Calculated properties

Crystal, Symmetry, Method, "Volume dependence of the magnetic moment, ∂ln m/∂ln V", Hydrostatic bulk modulus [GPa]
CaY₃, P-6m2, DFT-r2SCAN, -0.04, 33.5
BaCaGaPd, R3m, r2SCAN+rVV10, -2.81, 19.8